First-principles data

According to r2SCAN+U, monoclinic Na₂MgNi₃O₈ (space group C2/m, no. 12) has a magnetic moment of 0.00 μB per formula unit.
At the optB88-vdW level, monoclinic LiAgVO₃(OH) (space group P2₁, no. 4) shows a net magnetisation per formula unit of 0.00 Bohr magnetons.